DFT (r2SCAN) gives Lu2PdP2 (P63/mmc) a cell volume V of 193.3 Å³, a number of formula units Z of 2 and a volume per atom of 19.33 Å³.